First-principles data

DFT-PBEsol run on gamma-titanium aluminide, partner: Cu(001) finished: DFT-PBEsol W_adh for the interface with Cu(001) = 3.66 J m-2, PBEsol wetting ratio with Cu(001) = 0.997